- Ti-Ni-Ga compound TiNi2Ga [P4/mmm, tetragonal]: PBEsol lowest optical phonon at the zone centre (negative if imaginary) 146.8 cm⁻¹, resistivity from phonons at 300 K (in the basal plane) 79.81 μΩ cm, resistivity from phonons at 300 K (along c) 76.32 μΩ cm, electron-phonon coupling constant λ 1.115, electrons' mean free path at 300 K 2.385 nm
- Ta5MnFe4 [P4/mmm]: r2SCAN plasma frequency 4.36 eV, rms Fermi velocity 4.28 ×10⁵ m/s, resistivity times mean free path 11.8 ×10⁻¹⁶ Ω m², lowest plasma frequency 3.72 eV, highest plasma frequency 4.65 eV, resistivity times mean free path along best axis 10.4 ×10⁻¹⁶ Ω m²